Simulation summary

Compound & Symmetry & Theory & Result \\
\hline
monoclinic VMn6Ga3 & P21/m, No. 11 & r2SCAN meta-GGA & mean Bader charge (V) 0.57 e; mean Bader charge (Mn) 0.17 e; mean Bader charge (Ga) -0.52 e \\
triclinic C21H16FN & P-1, No. 2 & r2SCAN+rVV10 & mean Bader charge (C) 0.05 e; mean Bader charge (H) 0.05 e; mean Bader charge (N) -1.33 e; mean Bader charge (F) -0.70 e \\
Cs5Br2Cl3 & C2/m & r2SCAN+rVV10 & mean Bader charge (Cs) 0.85 e; mean Bader charge (Br) -0.84 e; mean Bader charge (Cl) -0.85 e \\
monoclinic La3Mg & C2/m, No. 12 & r2SCAN meta-GGA & mean Bader charge (La) 0.17 e; mean Bader charge (Mg) -0.50 e \\
tetragonal Ir3ZnAl2 & P4/mmm, No. 123 & r2SCAN meta-GGA & mean Bader charge (Ir) -1.73 e; mean Bader charge (Zn) 0.61 e; mean Bader charge (Al) 2.29 e \\
monoclinic Cs2CaCe2S6 & C2/m, No. 12 & r2SCAN+rVV10 & mean Bader charge (Cs) 0.82 e; mean Bader charge (Ca) 1.52 e; mean Bader charge (Ce) 1.97 e; mean Bader charge (S) -1.18 e \\
Y3Pt2AuIn3 & P-62m & r2SCAN meta-GGA & mean Bader charge (Y) 1.74 e; mean Bader charge (Pt) -1.90 e; mean Bader charge (Au) -1.40 e; mean Bader charge (In) 0.00 e \\
delafossite silver ferrite & R-3m, No. 166 & r2SCAN+U & mean Bader charge (Ag) 0.53 e; mean Bader charge (Fe) 1.92 e; mean Bader charge (O) -1.23 e \\
NaMnCl3 & R-3 & r2SCAN+U & mean Bader charge (Na) 0.89 e; mean Bader charge (Mn) 1.47 e; mean Bader charge (Cl) -0.78 e \\
BaTeO4 & Pbcn & r2SCAN meta-GGA & mean Bader charge (Ba) 1.69 e; mean Bader charge (Te) 3.38 e; mean Bader charge (O) -1.27 e \\
monoclinic FePd8Ga2 & C2/m, No. 12 & r2SCAN meta-GGA & mean Bader charge (Fe) 0.82 e; mean Bader charge (Pd) -0.28 e; mean Bader charge (Ga) 0.71 e \\
hexagonal YNi3Ga2 & P-62m, No. 189 & r2SCAN meta-GGA & mean Bader charge (Y) 1.75 e; mean Bader charge (Ni) -0.55 e; mean Bader charge (Ga) -0.04 e \\
hexagonal Ta2AlB6 & P6/mmm, No. 191 & r2SCAN meta-GGA & mean Bader charge (Ta) 1.50 e; mean Bader charge (Al) 2.42 e; mean Bader charge (B) -0.90 e \\
tetragonal CrIr2Pt & P4/mmm, No. 123 & r2SCAN meta-GGA & mean Bader charge (Cr) 1.16 e; mean Bader charge (Ir) -0.33 e; mean Bader charge (Pt) -0.50 e \\
hexagonal CeRu3B2 & P6/mmm, No. 191 & r2SCAN meta-GGA & mean Bader charge (Ce) 1.39 e; mean Bader charge (Ru) -0.26 e; mean Bader charge (B) -0.30 e \\
rhombohedral MnAgAu4Al2 & R-3m, No. 166 & r2SCAN meta-GGA & mean Bader charge (Mn) 0.99 e; mean Bader charge (Ag) 0.14 e; mean Bader charge (Au) -1.15 e; mean Bader charge (Al) 1.73 e \\
rhombohedral Ca2MgPd3 & R-3m, No. 166 & r2SCAN meta-GGA & mean Bader charge (Ca) 1.32 e; mean Bader charge (Mg) 1.45 e; mean Bader charge (Pd) -1.36 e \\
triclinic C8H16Cl5NbO2 & P-1, No. 2 & r2SCAN+rVV10 & mean Bader charge (Nb) 2.55 e; mean Bader charge (H) 0.08 e; mean Bader charge (C) 0.18 e; mean Bader charge (O) -1.10 e; mean Bader charge (Cl) -0.60 e \\
monoclinic ZnFeP2O7 & P21/c, No. 14 & r2SCAN+U & mean Bader charge (Zn) 1.46 e; mean Bader charge (Fe) 1.57 e; mean Bader charge (P) 3.89 e; mean Bader charge (O) -1.54 e \\
V3ZnC & Cmcm & r2SCAN meta-GGA & mean Bader charge (V) 0.96 e; mean Bader charge (Zn) -0.96 e; mean Bader charge (C) -1.92 e \\
tetragonal Ca2Rh5ZnP2 & P4/mbm, No. 127 & r2SCAN meta-GGA & mean Bader charge (Ca) 1.34 e; mean Bader charge (Rh) -0.48 e; mean Bader charge (Zn) 0.20 e; mean Bader charge (P) -0.24 e \\
tetragonal Y2Ni2Pt5Cu & P4/mbm, No. 127 & r2SCAN meta-GGA & mean Bader charge (Y) 1.82 e; mean Bader charge (Ni) -0.01 e; mean Bader charge (Pt) -0.77 e; mean Bader charge (Cu) 0.25 e \\
LaNi4P12 & Im-3 & r2SCAN meta-GGA & mean Bader charge (La) 1.63 e; mean Bader charge (Ni) 0.18 e; mean Bader charge (P) -0.19 e \\
monoclinic FeNi & C2/m, No. 12 & r2SCAN meta-GGA & mean Bader charge (Fe) 0.28 e; mean Bader charge (Ni) -0.28 e \\
trigonal CsRh(SeO4)2 & P-3, No. 147 & r2SCAN meta-GGA & mean Bader charge (Cs) 0.92 e; mean Bader charge (Rh) 1.55 e; mean Bader charge (Se) 2.91 e; mean Bader charge (O) -1.04 e \\
tetragonal MgPdGa5 & P4/mmm, No. 123 & r2SCAN meta-GGA & mean Bader charge (Mg) 1.62 e; mean Bader charge (Pd) -0.92 e; mean Bader charge (Ga) -0.14 e \\
monoclinic YInI6 & C2, No. 5 & r2SCAN+rVV10 & mean Bader charge (Y) 1.98 e; mean Bader charge (In) 1.23 e; mean Bader charge (I) -0.54 e \\
tetragonal HfTiRuRh & P4mm, No. 99 & r2SCAN meta-GGA & mean Bader charge (Hf) 1.57 e; mean Bader charge (Ti) 1.46 e; mean Bader charge (Ru) -1.51 e; mean Bader charge (Rh) -1.51 e \\
triclinic magnesium hexafluoroarsenate (Mg(AsF6)2) & P-1, No. 2 & r2SCAN+rVV10 & mean Bader charge (Mg) 1.81 e; mean Bader charge (As) 3.27 e; mean Bader charge (F) -0.70 e \\
Ca3Mg11 & Immm & r2SCAN meta-GGA & mean Bader charge (Ca) 1.30 e; mean Bader charge (Mg) -0.35 e \\
monoclinic Cs2ZnZr2F12·6H2O & P21/c, No. 14 & r2SCAN meta-GGA & mean Bader charge (Cs) 0.94 e; mean Bader charge (Zn) 1.46 e; mean Bader charge (Zr) 2.87 e; mean Bader charge (O) -1.25 e; mean Bader charge (H) 0.65 e; mean Bader charge (F) -0.78 e \\
orthorhombic TlCuSn2S4 & Cmcm, No. 63 & r2SCAN meta-GGA & mean Bader charge (Tl) 0.65 e; mean Bader charge (Cu) 0.54 e; mean Bader charge (Sn) 1.33 e; mean Bader charge (S) -0.96 e \\